Calculations on substitutional lutetium on the strontium site (Lu_Sr) (site 3 of 3) in delta-strontium metasilicate (substituted fraction x = 1/6) with mBEEF (remark: doubtful: it includes the strain energy of another functional's geometry) yield a ΔE_sub of 2.06 eV.
With DFT-HSE06, we obtain for Sb substituting for Si in SrNiSi2 (R-3m) (1 in 16) a ΔE_sub of 0.31 eV.
Calculations on substitutional molybdenum on the tungsten site (Mo_W) in TaWS2Se2 (No. 156) (substituted fraction x = 1/4) with MS0 (remark: doubtful: it includes the strain energy of another functional's geometry) yield a ΔE_sub of -0.35 eV.
With r2SCAN+D3(BJ)+SOC, we obtain for Al substituting for Ga in TiPt2Ga (Pmmn) (1 in 8) (remark: doubtful: it includes the strain energy of another functional's geometry) a ΔE_sub of -0.63 eV.
Calculations on substitutional gallium on the cobalt site (Ga_Co) (site 2 of 2) in Co3Ni (No. 139) (substituted fraction x = 1/24) with DFT-r2SCAN yield a ΔE_sub of -0.27 eV.
Calculations on substitutional chromium on the molybdenum site (Cr_Mo) in Chevrel-phase Mo3S4 (substituted fraction x = 1/12) with DFT-PBEsol yield a ΔE_sub of 0.20 eV.
With DFT-HSE06, we obtain for substitutional silver on the silicon site (Ag_Si) in trichromium silicide (No. 223) (substituted fraction x = 1/8) a ΔE_sub of 4.71 eV.
Calculations on Sn substituting for C in MnCO3 (P2/c) (1 in 6) with DFT-PBEsol (remark: not the ground state) yield a ΔE_sub of 1.32 eV.
With DFT-r2SCAN, we obtain for substitutional nitrogen on the oxygen site (N_O) (site 2 of 6) in NbTi3O8 (No. 25) (substituted fraction x = 1/16) a ΔE_sub of 2.93 eV.
Calculations on Bi substituting for Se (site 2 of 2) in Cu2Al2Se3Te (C2) (1 in 12) with MS0 (remark: doubtful: it includes the strain energy of another functional's geometry) yield a ΔE_sub of 2.50 eV.
Calculations on substitutional rubidium on the barium site (Rb_Ba) in BaPtZn (No. 194) (substituted fraction x = 1/8) with PET-OMat-S (machine-learned potential) yield a ΔE_sub of 1.39 eV.
Calculations on substitutional nitrogen on the carbon site (N_C) in Ta3Al2C (No. 213) (substituted fraction x = 1/4) with SCAN+rVV10 (remark: doubtful) yield a ΔE_sub of -1.36 eV.
With DFT-r2SCAN, we obtain for substitutional phosphorus on the nitrogen site (P_N) in β-TaNO (No. 14) (substituted fraction x = 1/16) (remark: doubtful: the cell isn't fully relaxed) a ΔE_sub of 4.81 eV.
Calculations on Ge substituting for Sb in SbTeSe (C2/m) (1 in 12) with DFT-PBEsol yield a ΔE_sub of 0.28 eV.
Calculations on substitutional silicon on the gallium site (Si_Ga) (site 1 of 2) in ZnGa4GeN6 (No. 8) (substituted fraction x = 1/12) with DFT-HSE06 (remark: doubtful: it includes the strain energy of another functional's geometry) yield a ΔE_sub of 0.85 eV.
Calculations on substitutional iron on the platinum site (Fe_Pt) in HfPtSi (No. 62) (substituted fraction x = 1/8) with MACE-MPA-0 (machine-learned potential) yield a ΔE_sub of 1.13 eV.
With DFT-r2SCAN, we obtain for Au substituting for Pb (site 3 of 5) in Pb5CdSe3Te3 (Pmm2) (1 in 10) a ΔE_sub of 1.69 eV.
Calculations on substitutional lithium on the copper site (Li_Cu) in NiCu2Al3 (No. 123) (substituted fraction x = 1/8) with r2SCAN+rVV10 yield a ΔE_sub of 0.20 eV.
With DFT-r2SCAN, we obtain for substitutional aluminum on the tin site (Al_Sn) in Cd3SnTe4 (No. 121) (substituted fraction x = 1/4) a ΔE_sub of -0.16 eV.
With SevenNet-l3i5 (machine-learned potential), we obtain for substitutional tin on the silicon site (Sn_Si) in CrB-type yttrium monosilicide (No. 63) (substituted fraction x = 1/16) a ΔE_sub of 0.60 eV.
Calculations on substitutional platinum on the nickel site (Pt_Ni) in RhNiSi2 (No. 99) (substituted fraction x = 1/8) with SOGGA (remark: doubtful: it includes the strain energy of another functional's geometry) yield a ΔE_sub of -0.14 eV.
Calculations on Fe substituting for Mg in Ca3MgN (Pm-3m) (1 in 8) with r2SCAN+rVV10 (remark: doubtful: the cells may be in different spin or electronic states, so their differences needn't come from the stated change) yield a ΔE_sub of 1.33 eV.
With PET-MAD-S 1.6 (machine-learned potential), we obtain for substitutional chlorine on the sulfur site (Cl_S) (next to 1 Ti) in Ti2Sn3S6Se4 (No. 2) (substituted fraction x = 1/12) (remark: doubtful: it includes the strain energy of another functional's geometry) a ΔE_sub of -0.97 eV.
With SevenNet-l3i5 (machine-learned potential), we obtain for substitutional cadmium on the zinc site (Cd_Zn) (14-fold site) in LaPd4Zn8 (No. 12) (substituted fraction x = 1/16) a ΔE_sub of 0.18 eV.
With rVV10, we obtain for Br substituting for Se in skippenite (Bi2Se2Te) (R-3m) (1 in 14) (remark: doubtful) a ΔE_sub of -0.45 eV.
Calculations on Fe substituting for Ta in TaPtS2Se2 (P3m1) (1 in 4) with MACE-MPA-0 (machine-learned potential) (remark: doubtful: it includes the strain energy of another functional's geometry) yield a ΔE_sub of 1.61 eV.
With MS-PBEl, we obtain for substitutional sulfur on the oxygen site (S_O) (site 2 of 4) in Ba3ZrTa2O9 (No. 123) (substituted fraction x = 1/18) a ΔE_sub of 3.61 eV.
Calculations on substitutional chlorine on the selenium site (Cl_Se) (site 2 of 5) in Ga4Al4Te3Se5 (No. 156) (substituted fraction x = 1/20) with MACE-MPA-0+D3(BJ) (machine-learned potential) yield a ΔE_sub of 0.00 eV.
With r2SCAN+rVV10, we obtain for substitutional cadmium on the gallium site (Cd_Ga) in gallium monosulfide (No. 166) (substituted fraction x = 1/14) (remark: doubtful: it includes the strain energy of another functional's geometry) a ΔE_sub of 1.31 eV.
Calculations on Ge substituting for Au in Au3Cu (Pm-3m) (1 in 24) with r2SCAN+D3(BJ)-ATM yield a ΔE_sub of 0.59 eV.
With PET-MAD-S 1.6 (machine-learned potential), we obtain for Cd substituting for Ga (16-fold site) in Y7Ga3N2 (P2/m) (1 in 6) a ΔE_sub of 0.00 eV.
With BLYP, we obtain for substitutional silver on the magnesium site (Ag_Mg) in ScGaMgO4 (No. 160) (substituted fraction x = 1/4) (remark: doubtful: it includes the strain energy of another functional's geometry) a ΔE_sub of 6.76 eV.